PBE run on TiWO4 (Cmmm) finished: conventional cell volume (Z = 2) = 132.5 Å³
r2SCAN+rVV10 run on Bi1 Li2 Na1 (No. 225) finished: unit-cell volume (16 atoms) = 331.7 Å³
r2SCAN run on BaVS3 (barium vanadium sulfide) (No. 221) finished: unit cell volume = 107.1 Å³, number of atoms in the cell = 5
PBEsol+D3 run on Au4 Br8 Li3 Na1 (No. 166) (remark: doubtful: it relaxed to a cell whose proportions differ from the given one's by over 8%) finished: unit cell volume (hexagonal axes) = 1154 Å³, number of atoms in the cell = 48
SevenNet-l3i5 (machine-learned potential) run on Nb4 Ru5 V1 (No. 123) finished: unit cell volume (10 atoms) = 156.6 Å³
PBEsol run on C2 V2 W1 Zr1 (No. 51) finished: cell volume V = 145.0 Å³, number of formula units Z = 2
PBEsol run on Cs2NaBiCl6 (cesium sodium bismuth chloride) (No. 225) finished: volume of the unit cell = 1264 Å³, number of atoms in the cell = 40
r2SCAN run on Bi1 Hg8 (No. 2) finished: cell volume V (Z = 1) = 250.9 Å³, volume per atom = 27.88 Å³
PET-OMAD-S (machine-learned potential) run on Na3 Nb1 S2 Se2 (No. 42) finished: unit-cell volume = 761.8 Å³, number of formula units Z = 4
PET-OMAD-S (machine-learned potential) run on Ag2HgPbS2Te2 (Fmm2) finished: unit cell volume (32 atoms) = 925.0 Å³, volume per atom = 28.91 Å³
PET-MAD-S 1.6 (machine-learned potential) run on Ca3PdCu (P21/m) finished: cell volume V = 259.4 Å³, number of atoms in the cell = 10
PBEsol run on Co1 Ga1 Ru1 Ti1 (No. 216) finished: volume of the unit cell (16 atoms) = 204.9 Å³
PBEsol run on Co8 Mn4 Si1 Sn3 (No. 166) finished: unit cell volume (hexagonal axes) = 591.6 Å³, number of formula units Z = 3
r2SCAN+rVV10 run on Cl8 Hf1 K1 Na2 (No. 10) finished: volume of the unit cell (12 atoms) = 323.2 Å³
WC run on rock salt potassium hydride finished: unit cell volume = 177.5 Å³, number of atoms in the cell = 8
r2SCAN+rVV10 run on Al1 Au1 Te2 (No. 72) finished: unit cell volume = 468.2 Å³, number of atoms in the cell = 16